Simulation summary

According to r²SCAN, La4Ni3Al16 (space group #123) has an average Bader charge of La of 0.98 e, an average Bader charge of Ni of -2.48 e and an average Bader charge of Al of 0.22 e.

At the r²SCAN level, LaScAl (space group #129) shows an average Bader charge of La of 0.60 e, an average Bader charge of Sc of 1.06 e and an average Bader charge of Al of -1.61 e.

At the r²SCAN level, Ca2PdAu3Al4 (space group #115) shows an average Bader charge of Ca of 1.44 e, an average Bader charge of Pd of -1.53 e, an average Bader charge of Au of -2.63 e and an average Bader charge of Al of 1.63 e.

At the r²SCAN level, Sc5VRu6 (space group #65) shows an average Bader charge of Sc of 1.48 e, an average Bader charge of V of 1.06 e and an average Bader charge of Ru of -1.41 e.

At the r²SCAN level, Fe3IrPt2 (space group #123) shows an average Bader charge of Fe of 0.80 e, an average Bader charge of Ir of -0.80 e and an average Bader charge of Pt of -0.80 e.

At the r²SCAN level, LiFeAlH6 (space group #173) shows an average Bader charge of Li of 0.89 e, an average Bader charge of Fe of 0.32 e, an average Bader charge of Al of 2.36 e and an average Bader charge of H of -0.59 e.

At the r²SCAN level, RbSb(SO4)F2 (space group #33) shows an average Bader charge of Rb of 0.93 e, an average Bader charge of Sb of 2.20 e, an average Bader charge of S of 4.05 e, an average Bader charge of O of -1.42 e and an average Bader charge of F of -0.76 e.

According to r²SCAN, PdAu (space group #51) has an average Bader charge of Pd of 0.09 e and an average Bader charge of Au of -0.09 e.

At the r²SCAN level, NaCdAs (space group #62) shows an average Bader charge of Na of 0.84 e, an average Bader charge of Cd of 0.39 e and an average Bader charge of As of -1.22 e.

According to r²SCAN, ScB3O6 (space group #5) has an average Bader charge of Sc of 2.18 e, an average Bader charge of B of 2.43 e and an average Bader charge of O of -1.58 e.

At the r²SCAN level, CaRuN3 (space group #10) shows an average Bader charge of Ca of 1.49 e, an average Bader charge of Ru of 0.90 e and an average Bader charge of N of -0.80 e.

At the r2SCAN+rVV10 level, 1T-MnSe2 shows an average Bader charge of Mn of 1.15 e and an average Bader charge of Se of -0.58 e.